DFT results

According to r2SCAN+rVV10, cubic MgSe2(100)/cubic Si(110), lattice match 2 has a work of separation of 1.18 J m-2, a shortest nearest-neighbour distance across the interface of 2.29 angstrom and an interfacial dipole of -0.360 eV.
At the r2SCAN+rVV10 level, trigonal SiTe2(10-10)/monoclinic YTaO4(010) (remark: this method failed a lab check: work of separation) shows a work of separation of 0.28 J m-2.
According to r2SCAN+rVV10, hexagonal SrCuAs(0001)/β-BiF3(100) has a work of separation of 2.33 J m-2, a shortest nearest-neighbour distance across the interface of 2.21 angstrom and an interfacial dipole of -3.23 eV.
At the r2SCAN+rVV10 level, cubic GaP(110)/orthorhombic CdP2(110), lattice match 3 shows a work of separation of 1.06 J m-2, a shortest nearest-neighbour distance across the interface of 2.22 angstrom and an interfacial dipole of 1.05 eV.
According to r2SCAN+rVV10, P-3m1 CaO2H2(0001) on R-3m Ca2Pt3O8(0001) has a work of separation of 0.929 J m-2, a shortest nearest-neighbour distance across the interface of 1.93 angstrom and an interfacial dipole of -0.832 eV.
According to r2SCAN+rVV10, orthorhombic Ag3Sn(001)/cubic RhSi(100) has a work of separation of 1.86 J m-2, a shortest nearest-neighbour distance across the interface of 2.59 angstrom and a contact potential difference of -0.215 eV.
At the r2SCAN+rVV10 level, Sn(100) in contact with LaInO3(100) (remark: this method failed a lab check: a work of adhesion's change between two substrates) shows a work of separation of 1.00 J m-2, an interfacial work of adhesion (bounded above by 2γ of the metal) of 1.00 J m-2 and an angle of contact of 47 deg.
According to r2SCAN+rVV10, bcc Cr(100)/rhombohedral PdCoO2(01-12) has a work of separation of 3.15 J m-2, a shortest nearest-neighbour distance across the interface of 2.02 angstrom and a contact potential difference of -1.24 eV.
At the r2SCAN+rVV10 level, AlB2-type ThNi2(10-11)/rhombohedral LiTaO3(11-20) (remark: this method failed a lab check: work of separation) shows a work of separation of 1.77 J m-2.
At the r2SCAN+rVV10 level, cubic LiZn(111)/cubic ZnS(110) (remark: this method failed a lab check: work of separation) shows a work of separation of 0.946 J m-2.
At the r2SCAN+rVV10 level, orthorhombic KAs(010)/tetragonal Bi2O2Se(112) shows a work of separation of 0.63 J m-2 and a shortest nearest-neighbour distance across the interface of 2.53 angstrom.
At the r2SCAN+rVV10 level, tetragonal K2PtCl4(100)/tetragonal K2PdCl4(100), lattice match 2 shows a work of separation of 0.547 J m-2, a shortest nearest-neighbour distance across the interface of 3.17 angstrom and an interfacial dipole of 0.167 eV.
At the r2SCAN+rVV10 level, cubic MgRh2O4(100)/tetragonal AgAlSe2(101) shows a work of separation of 2.82 J m-2, a shortest nearest-neighbour distance across the interface of 1.71 angstrom and an interfacial dipole of -0.38 eV.
According to r2SCAN+rVV10, monoclinic Zn3Mo2O9(001)/C54 RuAl2(001) has a work of separation of 1.31 J m-2, a shortest nearest-neighbour distance across the interface of 1.82 angstrom and an interfacial dipole of 1.52 eV.
At the r2SCAN+rVV10 level, ε-GaSe(0001)/rhombohedral NaNO3(0001) shows a work of separation of 0.142 J m-2, a shortest nearest-neighbour distance across the interface of 3.24 angstrom and an interfacial dipole of 0.155 eV.
At the r2SCAN+rVV10 level, orthorhombic GeAsSe(001)/t-HfO2(001) shows a work of separation of 0.46 J m-2, a shortest nearest-neighbour distance across the interface of 3.04 angstrom and an interfacial dipole of -0.89 eV.